First-principles data

formula; symmetry; system; method; remark; result
CsCuScF6; No. 74; -; r2SCAN; -; "ΔE_hull 5 meV atom⁻¹; energy of cohesion 4.75 eV atom⁻¹; ρ 3.96 g/cm3"
Y2CuGa3; No. 156; -; r2SCAN; -; "Y 4d electron count per atom (filled states) 2.1; occupied Y 4d band center relative to the Fermi level -2.47 eV; Cu 3d electron count per atom (filled states) 9.7; occupied Cu 3d band center relative to the Fermi level -3.25 eV; Ga 4s electron count per atom (filled states) 1.1; occupied Ga 4s band center relative to the Fermi level -6.88 eV"
Zn4P6N12Te; No. 217; holes; r2SCAN with spin–orbit coupling; The holes are so heavy that they may hop rather than move in bands, which the calculation assumes; "Seebeck coefficient α for a doping density of 1e+18/cm³ at 600 K 811 μV/K; Seebeck coefficient α for a doping density of 1e+19/cm³ at 600 K 613 μV/K; Seebeck coefficient α for a doping density of 1e+20/cm³ at 600 K 414 μV/K; Seebeck coefficient α for a doping density of 1e+21/cm³ at 600 K 214 μV/K"
Sn13O24; No. 84; gap: G0W0, wavelength: 589, thickness: 500; an independent-particle absorption spectrum (r2SCAN, shifted to G0W0's gap); -; "calculated offset of the absorption edge above Eg 1.76 eV; optical constant n at 589 nm 2.14; double refraction for 589 nm light 0.183"
Mg5Pt4In; No. 123; -; r2SCAN; -; "mean net atomic charge of Mg from Bader analysis 1.61 e; mean net atomic charge of Pt from Bader analysis -1.76 e; mean net atomic charge of In from Bader analysis -0.97 e"
PdIr2Si2; No. 164; -; PBEsol; -; lowest zone-center optical phonon frequency (negative if imaginary) 111.5 cm^-1
SiGeS4; Pc; 2 + 2 superlattice; HSEsol; -; calculated Eg 3.75 eV
NiAg2Cu2Ir2; P1; P1 order with 68% unlike pairs; HSE06; doubtful: it includes the strain energy of another functional's geometry; energy per atom referenced to the Cm-ordered phase with 82% unlike pairs -44.39 meV atom⁻¹
AuAg5Te8; No. 82; neutral carbon interstitial (C_i), relative to the pure elements, supercell of 28 atoms; PET-OMat-S+D3(BJ) (machine-learned potential); -; formation enthalpy 3.47 eV
K3Pb2CeSe6; No. 12; -; r2SCAN+rVV10; -; "reflectivity at 450 nm 22 %; reflectivity at 550 nm 16 %; reflectivity at 633 nm 24 %; reflectivity at 650 nm 25 %"
WBi3; No. 164; -; r2SCAN+rVV10; -; "ρ 11.10 g/cm3; signed distance to the hull of all other phases (positive above) 63 meV atom⁻¹; energy of cohesion 3.95 eV atom⁻¹; density of states at the Fermi level 0.24 per eV per atom"
Rh2InAs; No. 14; -; r2SCAN; -; "shortest Rh–As bond length 2.39 angstrom; shortest Rh–In bond length 2.72 angstrom"